Crystal	Space group	Theory	Compression modulus [GPa]
ordered Hg0.8Cd0.2S	No. 119	GGA-PBEsol	60
Ti5Co2Zn4	No. 55	r²SCAN	131